First-principles data

[DFT (r2SCAN)] HfFeAl5 (space group P4/mmm, #123): volume dependence of the magnetic moment, ∂ln m/∂ln V = 4.35, B = 111 GPa